Computed values

| crystal | space group | method | result |
|---|---|---|---|
| Nb2TeS3 | Pm, monoclinic | r2SCAN+rVV10 | NN Nb–S separation 2.46 Å; NN Nb–Te separation 2.80 Å |
| Na3In3TcO8 | R-3m, rhombohedral | r2SCAN meta-GGA | NN Tc–O separation 2.04 Å; NN In–O separation 2.18 Å; NN Na–O separation 2.43 Å |
| CaPdSeO6 | P312, trigonal | r2SCAN meta-GGA | NN Se–O separation 1.81 Å; NN Pd–O separation 1.99 Å; NN Ca–O separation 2.36 Å |
| ScPd3Ga | Cmcm, orthorhombic | r2SCAN meta-GGA | NN Pd–Ga separation 2.61 Å; NN Sc–Pd separation 2.65 Å |
| β-WP2 | - | r2SCAN meta-GGA | shortest P–P bond length 2.16 Å; NN W–P separation 2.49 Å |
| MgRhCuAu | F-43m, cubic | r2SCAN meta-GGA | NN Mg–Au separation 2.66 Å; NN Mg–Rh separation 2.66 Å; NN Rh–Cu separation 2.66 Å |
| V4AlC2S | P-6m2, hexagonal | r2SCAN meta-GGA | NN V–C separation 2.01 Å; NN V–S separation 2.39 Å; NN V–Al separation 2.75 Å |
| Au2Sb2Te | Cmc21, orthorhombic | r2SCAN+rVV10 | NN Au–Sb separation 2.72 Å; NN Au–Te separation 2.76 Å |